| Crystal | Symmetry | Functional | Unit cell volume (Z = 2) [Å³] |
|---|---|---|---|
| Mn2YLaCSi2 | Cm, #8 | r2SCAN meta-GGA | 238.2 |